Calculated properties

crystal	space group	method	r²SCAN energy gap with spin-orbit interaction [eV]
K2 O10 Si3 Sr3	C2/c	r²SCAN + spin-orbit coupling	5.32